r²SCAN+D3(BJ)-ATM predicts that Zr5Hf3O4 (space group Imm2) has a unit-cell volume (24 atoms) of 376.4 Å³ and a volume per atom of 15.68 Å³.
r²SCAN predicts that MnMoCaP2 (space group I-4m2) (remark: doubtful: it relaxed to a cell whose proportions differ from the given one's by over 8%) has a volume of the conventional unit cell of 178.3 Å³, a number of formula units Z of 2 and a volume per atom of 17.83 Å³.
PBE0 gives HgCd2MgTe4 (space group Pm) a cell volume V of 278.9 Å³ and a number of atoms in the cell of 8.
HSE predicts that GaPtBa2 (space group R3m) has a cell volume V (hexagonal axes) of 469.0 Å³ and a number of formula units Z of 3.
HSE gives La2In2Zn2TeSe5 (space group Pm) a unit-cell volume of 385.4 Å³ and a number of formula units Z of 1.
r²SCAN gives AlAgGeO4 (space group I-4) a unit cell volume of 601.5 Å³ and a number of formula units Z of 6.
GGA-PBE gives Pb4HgCo (space group I422) a unit cell volume (Z = 2) of 313.4 Å³ and a volume per atom of 26.12 Å³.
GGA-PBEsol predicts that CoSc3C4 (space group Immm) has a volume of the conventional unit cell of 172.3 Å³ and a number of atoms in the cell of 16.
r²SCAN gives Bi3Ag25O18 (space group P-3) a unit cell volume (Z = 1) of 730.0 Å³.
GGA-PBEsol gives Fe2SrO6 (space group P-31m) (remark: not the ground state) a unit-cell volume of 111.2 Å³ and a number of formula units Z of 1.
MS0 predicts that Au2AgMg3Ca6 (space group Cmmm) has a unit cell volume (Z = 2) of 664.8 Å³.
r²SCAN gives CuSn6Te2 (space group P-62m) a volume of the conventional unit cell of 247.5 Å³ and a number of formula units Z of 1.
DFT-LDA predicts that Ga2Co4FeMn (space group P4/mmm) has a volume of the unit cell (8 atoms) of 86.51 Å³ and a volume per atom of 10.81 Å³.
HSE predicts that NiWTi2 (space group Fm-3m) has a volume of the conventional unit cell (Z = 4) of 231.5 Å³ and a volume per atom of 14.47 Å³.
r²SCAN predicts that Ga8AgPd2 (space group C2/m) has a unit cell volume of 390.1 Å³ and a number of formula units Z of 2.
PET-MAD-S 1.6 (machine-learned potential) predicts that InGa2YN4 (space group P3m1) has a cell volume of 112.6 Å³ and a number of atoms in the cell of 8.
r²SCAN predicts that InY2La (space group I-4m2) has a volume of the unit cell (Z = 2) of 240.4 Å³.
r²SCAN predicts that GdZnSi (space group P-6m2) has a unit-cell volume of 60.12 Å³ and a number of formula units Z of 1.
r²SCAN+U gives BaYCo4O7 (Y-114) (space group Cm) a volume of the unit cell of 354.1 Å³ and a number of atoms in the cell of 26.
r²SCAN predicts that YSc3B4O12 (space group P-1) has a cell volume V (20 atoms) of 209.4 Å³.
PET-MAD-S 1.6 (machine-learned potential) gives CaSO4 (anhydrous calcium sulfate) (space group F-43m) a volume of the unit cell of 608.5 Å³, a number of atoms in the cell of 24 and a volume per atom of 25.35 Å³.
HSE predicts that Sr2SiF8 (space group C2/m) has a conventional cell volume (Z = 2) of 315.8 Å³ and a volume per atom of 14.35 Å³.
GGA-PBEsol predicts that NaAsS2 (space group C2/c) has a cell volume of 347.8 Å³ and a number of formula units Z of 4.
PET-OMat-S (machine-learned potential) predicts that NbAlCr2Te6 (space group R3) has a conventional cell volume (hexagonal axes, Z = 3) of 764.7 Å³.